Calculated properties

## Cd3HgSeTe3 in P3m1
r2SCAN meta-GGA results
unit cell volume: 268.2 Å³
number of atoms in the cell: 8

## hafnium tetrachloride in P2/c
PET-MAD-S 1.6+D3(BJ) (machine-learned potential) results
unit cell volume: 272.2 Å³
number of formula units Z: 2

## Mo2SiGe in Cmmm
r2SCAN-L results
unit cell volume: 120.5 Å³
number of formula units Z: 2

## ScUS3 in Cmcm
DFT (PBE) results
unit cell volume (Z = 4): 416.0 Å³
volume per atom: 20.80 Å³

## sodium nitrite in Imm2
PBE+D3 results
unit cell volume: 108.4 Å³
number of atoms in the cell: 8
volume per atom: 13.56 Å³

## SrTl2O2 in R-3m
HSE06+D3(BJ) results
unit cell volume (hexagonal axes): 297.2 Å³
number of formula units Z: 3

## BiSbO2Br2 in Imma
DFT-LDA results
unit cell volume (24 atoms): 464.1 Å³

## BaCaTaNbO6 in F-43m
MACE-MPA-0 (machine-learned potential) results
unit cell volume (40 atoms): 545.9 Å³